r2SCAN+rVV10 predicts that LuCoC2 [Amm2] has a net spin moment of 0.00 Bohr magnetons per atom.

r2SCAN+rVV10 shifted to the HSE06 gap gives C₁₄H₁₉NO₅S [P2₁, No. 4] a photon energy hν at the 1 per micron onset of direct absorption of 5.60 eV, a calculated absorption onset energy minus bandgap of 0.01 eV, a photon energy hν at the 10 per micron onset of direct absorption of 5.61 eV, a linear absorption coefficient (direct transitions, 589 nm) of 0.00 per μm and an ideal PCE at 0.5 μm absorber thickness (direct transitions only) of 0.0 %.